DFT results

HSE06 hybrid DFT predicts that the (131) surface of ScWO4 in Cmmm (ending in O over O and ScW, from the bulk band edges) has an E_vac − E_CBM of 3.38 eV.

r2SCAN meta-GGA predicts that cubic CdBi₂Se₄ in Fd-3m has an average volume per atom of 30.5 A^3/atom.

r2SCAN meta-GGA predicts that Ni3Pt4Ga in I4/mmm has a saturation magnetization of 0.37 T and a P(E_F) of -57 %.

r²SCAN+rVV10 gives I-42m NiSi3P4(102) on F-43m BN(110) a W_sep of 0.93 J/m^2, a smallest cross-interface atomic separation of 1.88 Å and an interface dipole potential of 0.27 eV.